Interstitial N in amorphous Ga2O3 was studied in HSE06 (remark: this method failed its lab check; a learned potential made the glass), where its CTL standard deviation across sites, (+1/0), relative to E_VBM equals 0.43 eV, its CTL standard deviation across sites, (0/-1), relative to E_VBM equals 0.55 eV, its CTL standard deviation across sites, (-2/-3), relative to E_VBM equals 0.37 eV, its CTL standard deviation across sites, (+1/-1), relative to E_VBM equals 0.31 eV, its CTL standard deviation across sites, (0/-2), relative to E_VBM equals 0.10 eV and its CTL standard deviation across sites, (-1/-3), relative to E_VBM equals 0.28 eV.
Within optB86b-vdW, Nb₂W₃Si₃C₈ (No. 156) is found to have a density of states within about 0.4 eV of the Fermi energy of 0.459 states/eV per atom.
RhGeSbO₆ (No. 163) was studied in r2SCAN, where its ε(0) equals 11.2.
MoN (No. 194) was studied in LDA, where its lowest zone-centre optic mode frequency (negative when imaginary) equals 117.7 1/cm.